Task: estimate the r2SCAN meta-GGA result for cesium molybdenum oxide (Cs3MoO5) in #139.
Answer: unit cell volume (Z = 4) 934.9 Å³

Task: estimate the r2SCAN+SOC result for intermetallic BaMgAg2 in #166.
Answer: cell volume V (hexagonal axes, 12 atoms) 343.4 Å³ and volume per atom 28.62 Å³